Simulation summary

Q: What does r2SCAN give for Au<sub>4</sub>PdTi (C2/m)?
A: The unscreened intraband plasma energy is 3.27 eV, the lowest principal unscreened plasma frequency is 3.10 eV, the percentage of solar radiation absorbed by an opaque slab is 40 %, the VLT (10 nm film) is 16 %, the width of the photon-energy range with hyperbolic dispersion is 0.00 eV and the mean ε2 over 800–2500 nm (interband only, no Drude term) is 43.

Q: What does r2SCAN give for Cu<sub>2</sub>Mg<sub>4</sub>Sr (P4<sub>2</sub>/mnm)?
A: The unscreened intraband plasma energy is 5.00 eV, the lowest principal unscreened plasma frequency is 4.62 eV, the lowest bulk plasmon energy is 10.25 eV, the Q<sub>LSP</sub> (−ε′/ε″) at 633 nm is 1.2, the percentage of solar radiation absorbed by an opaque slab is 22 % and the VLT (10 nm film) is 29 %.